Simulation summary

Task: estimate the r2SCAN+U result for triphylite (lithium ferrophosphate).
Answer: swelling with the Li, against the emptied crystal 5.5 %, mean voltage for removing all the Li 3.38 V, mean binding energy of the Li 3.38 eV, energy above rivals with all the Li removed -22 meV per atom and specific energy as a cathode for Li 574 Wh/kg